DFT results

Crystal; Space group; Method; V_zz(Co) [×10²¹ V/m²]; η_Q(Co); Magnitude of the Co quadrupole coupling constant [MHz]; max. NQR freq. (Co) [MHz]; V_zz(Ni) [×10²¹ V/m²]; η_Q(Ni)
CoNiPt₄; P4/mmm; r2SCAN meta-GGA; -6.33; 0.00; 64.3; 13.8; 4.07; 0.00